Crystal & Symmetry & System & Functional & Remark & Result \\
\hline
Na$_{4}$Mn$_{2}$P$_{2}$O$_{7}$F$_{6}$ & P2/c & - & r2SCAN+U & - & magnetic moment per atom 0.0 μ_B/atom \\
Ga$_{4}$MnZnS$_{8}$ & C2 & - & r2SCAN and HSE06 & signs depend on the cell's orientation & piezoelectric stress constant (e$_{14}$) 0.01 C/m2; piezoelectric stress constant (e$_{16}$) 0.10 C/m2; piezoelectric stress constant (e$_{21}$) 0.16 C/m2; piezoelectric stress constant (e$_{22}$) 0.00 C/m2; piezoelectric stress constant (e$_{23}$) -0.16 C/m2; piezoelectric stress constant (e$_{25}$) -0.02 C/m2 \\
AlIn$_{3}$As$_{4}$ & P-43m & point defect In$_{i}$ & r2SCAN+rVV10 with HSE06 band edges & further charges may be stable & ε(0/1+) − E$_{v}$ 1.03 eV; E$_{c}$ − ε(0/1+) 0.01 eV \\
Ti2S3 & R-3 & +1.5% uniaxial strain along [11-20] & r²SCAN & - & V/N 18 Å^3/atom \\
C$_{4}$H$_{11}$AuBIN$_{2}$ & P-1 & - & r2SCAN+rVV10 shifted to the HSE06 gap & - & theoretical absorption onset energy minus bandgap 0.05 eV; direct-transition absorption onset at α = 10 × 10⁴ cm⁻¹ 2.64 eV; α$_{dir}$(589 nm) 0.00 per μm; η$_{max}$ of an ideal 0.5 μm thick solar cell (direct transitions only) 10.3 % \\
ferrous pseudobrookite (iron dititanate) & - & start: r²SCAN+U & spin-polarised G0W0 from r2SCAN+U & - & lowest empty d level relative to the conduction band minimum (G0W0 on top of r²SCAN+U) 0.00 eV \\
AuMo & Pmmn & on the lattice of TaAu & LDA & - & theoretical VBM–CBM gap 0.0 eV \\
ThY$_{2}$Ce$_{3}$S$_{6}$ & C2/m & - & r²SCAN & - & 5d-projected electron count per Ce site in the occupied bands 2.1; 4f-projected electron count per Ce site in the occupied bands 1.3; centroid of the occupied Ce 4f PDOS (E$_{F}$ = 0) -0.47 eV; 4d-projected electron count per Y site in the occupied bands 2.0; 6d-projected electron count per Th site in the occupied bands 2.8; 5f-projected electron count per Th site in the occupied bands 0.6 \\
Hg$_{2}$AgCs$_{3}$F$_{9}$ & P-3m1 & - & r²SCAN & - & total DOS at the Fermi energy calculated with SOC 0.14 per eV per atom \\
GaGeAsS & P3m1 & - & r2SCAN and r2SCAN+rVV10 & - & ordinary refractive index 3.041; refractive index for light polarized along the c axis 2.552 \\
cesium dihydrogen phosphite & P2$_{1}$/c & - & r²SCAN & - & average self-force constant of Cs 33 N/m; average self-force constant of H 180 N/m; average self-force constant of P 991 N/m; average self-force constant of O 375 N/m \\
BaKB$_{5}$O$_{9}$ & P2$_{1}$/c & - & r²SCAN & - & nearest-neighbour bond length d(B–O) 1.33 Å; nearest-neighbour bond length d(K–O) 2.66 Å; nearest-neighbour bond length d(Ba–O) 2.67 Å \\